Mg2Al2O5 (Pbam) by r2SCAN => magnetic moment per formula unit 0.00 μB
MnFeCoAl (F-43m) by PBE => magnetic moment 3.02 μB/formula unit
BaGaGe (P63/mmc) by r2SCAN => magnetic moment per formula unit 0.00 μB
La12AlSi5 (Immm) by r2SCAN => magnetic moment 0.00 μB/formula unit
Eu2TeI2 (P-3m1) by r2SCAN+rVV10 => net magnetic moment 14.0 μB/formula unit
NpTe2 (P4/nmm) by PBEsol => total magnetic moment 3.97 μB/formula unit
Mg16TiGe7Si8N32 (Cm) by r2SCANh => total magnetic moment 0.00 μB per formula unit
Cu3Si4CO12F2 (P-1) by r2SCAN+U+rVV10 (remark: the magnetic order is undecided) => total magnetic moment 3.00 μB per formula unit
Fe2Ni8Al (C2/m) by r2SCAN => magnetic moment 10.37 μB/formula unit
gamma-Ni2SiO4 by HSE06 (remark: other calculations of this phase find no net moment) => net moment 4.00 μB/formula unit
Mg4NiO5 (P63/mmc) by r2SCAN+U (remark: the magnetic order is undecided) => total spin moment 2.0 μB/formula unit
CaMn2Bi2 (P21/m) by r2SCAN+rVV10 => total spin moment 0.00 μB per formula unit
CrCu63 (Fm-3m) by r2SCAN => magnetic moment 4.34 μB per formula unit
InMoO (P2/m) by r2SCAN => magnetic moment 0.00 μB/formula unit
Ba4Ag2PbBi2Te4Se2 (R-3m) by r2SCAN+rVV10 => total spin moment 0.00 μB per formula unit
BaSrCo4O6 (C2/m) by HISS (remark: another spin order may be lower) => total spin moment per formula unit 4.00 μB
KWF5 (C2/c) by r2SCAN+U => net magnetic moment 0.00 μB per formula unit
KCuF5 (P-1) by r2SCAN => magnetic moment 0.00 μB per formula unit
NaHg (Pm-3m) by r2SCAN => net magnetic moment per f.u. 0.00 Bohr magnetons
Ba2CuWO6 (C2/c) by r2SCAN => magnetic moment per formula unit 0.00 μB
Ni2Se3O8 (C2/c) by r2SCAN+U => total spin moment 0.00 μB per formula unit
MnTe2 (P63mc) by rev-vdW-DF2 (remark: another spin order may be lower) => total magnetic moment 2.77 μB/formula unit
Ca3TiMn2O9 (P-3m1) by r2SCAN => magnetic moment 0.00 μB per formula unit
HoLuS2 (R-3m) by PBE (remark: 4f moments left out) => magnetic moment 0.00 μB/formula unit
Heusler MnRu2Sb by PBEsol (remark: other calculations of this phase find no net moment) => magnetic moment per formula unit 4.02 μB
Ta2VO6 (P42/mnm) by LDA (remark: not the ground state) => total spin moment 2.92 μB per formula unit
NaLi3V4O12 (C2) by r2SCAN => total magnetic moment 0.00 μB per formula unit
Rb2Hg2PuTe4 (C2/m) by r2SCAN+rVV10 => total spin moment per formula unit 5.48 μB
CoTiW2S6 (P63) by r2SCAN+rVV10 => net magnetic moment per f.u. 0.00 Bohr magnetons
Ni3Ir2PtCu9 (Cm) by HISS (remark: another spin order may be lower) => magnetic moment per formula unit 4.10 μB
ErRh2Cd (Fm-3m) by PBE (remark: 4f moments left out) => total magnetic moment 0.00 μB per formula unit
La4Ni3O10 (Cmce) by r2SCAN (remark: the magnetic order is undecided) => net magnetic moment 4.00 μB per formula unit